Simulation summary

## amorphous O0.625Al0.25Hf0.125, substitutional F on the O site
hybrid DFT (HSE06) results
remark: this method failed its lab check; a learned potential made the glass; the carrier often lies away from the defect
standard deviation over sites of the transition level above valence band (+1/0): 0.34 eV
standard deviation over sites of the transition level above valence band (+1/-1): 0.31 eV

## amorphous O0.4545Hf0.1818Si0.1818N0.1818, B interstitial
hybrid DFT (HSE06) results
remark: this method failed its lab check in oxides; a learned potential made the glass
standard deviation over sites of the transition level above valence band (+3/+2): 0.43 eV
standard deviation over sites of the transition level above valence band (+2/+1): 0.52 eV
standard deviation over sites of the transition level above valence band (+3/+1): 0.39 eV

## amorphous O0.7143Ta0.2857, missing O atom
hybrid DFT (HSE06) results
remark: this method failed its lab check; a learned potential made the glass
standard deviation over sites of the transition level above valence band (0/-2): 0.12 eV

## amorphous Nb2O5, Zr on Nb's site
hybrid DFT (HSE06) results
remark: this method failed its lab check; a learned potential made the glass
standard deviation over sites of the transition level above valence band (0/-1): 0.18 eV